DFT results

PET-MAD-S 1.6 (machine-learned potential) gives SrZn₂As₂ in I4/mmm, No. 139 a unit cell volume of 216.5 Å³ and a number of atoms in the cell of 10.

vdW-DF2 gives BaAlGa in P-6m2, No. 187 a unit cell volume (3 atoms) of 97.46 Å³.

r²SCAN50 predicts that ordered InAs₀.₂₅Sb₀.₇₅ in Pmm2, No. 25 has a unit cell volume of 256.1 Å³ and a number of atoms in the cell of 8.

MACE-MPA-0 (machine-learned potential) predicts that B35 FeGe has a unit cell volume of 85.15 Å³ and a number of formula units Z of 3.

vdW-DF-cx predicts that HgNSe₃ in C2/m, No. 12 has a unit cell volume of 437.8 Å³ and a number of atoms in the cell of 20.

r²SCAN predicts that ordered Rb₀.₅K₀.₅Te in P-6m2, No. 187 has a unit cell volume of 183.3 Å³ and a number of atoms in the cell of 4.

PET-OMat-S (machine-learned potential) predicts that CuSnP₂ in I-42d, No. 122 has a unit cell volume of 345.8 Å³ and a number of formula units Z of 4.

MACE-MPA-0 (machine-learned potential) predicts that Li2Mg4CoAu in R-3m has a unit cell volume (hexagonal axes) of 406.1 Å³ and a number of formula units Z of 3.

PET-OMat-S (machine-learned potential) gives Y₅NiAu₄ in P4/mmm, No. 123 a unit cell volume of 225.8 Å³ and a number of formula units Z of 1.

Hartree-Fock predicts that AgZnSbO₄ in I-4, No. 82 has a unit cell volume (14 atoms) of 252.6 Å³.

SevenNet-0 (machine-learned potential) gives ordered Hg₀.₂Zn₀.₈Se₀.₄Te₀.₆ in R3m, No. 160 a unit cell volume (hexagonal axes) of 849.1 Å³ and a number of atoms in the cell of 30.

r²SCAN predicts that CsRbGa₂H₈ in R-3m, No. 166 has a unit cell volume (hexagonal axes) of 676.8 Å³, a number of formula units Z of 3 and a volume per atom of 18.80 Å³.

PBEsol gives Cu5In in C2/m a unit cell volume of 154.5 Å³, a number of formula units Z of 2 and a volume per atom of 12.88 Å³.

r²SCAN predicts that Ba₃Sr₄O₇ in Immm, No. 71 has a unit cell volume of 531.4 Å³ and a number of atoms in the cell of 28.

PET-OMAD-S (machine-learned potential) predicts that Y₃Sc₃Al₂N₈ in R3m, No. 160 has a unit cell volume (hexagonal axes) of 556.0 Å³, a number of formula units Z of 3 and a volume per atom of 11.58 Å³.

SevenNet-0 (machine-learned potential) predicts that cubic LaFeO₃ has a unit cell volume of 61.89 Å³ and a number of atoms in the cell of 5.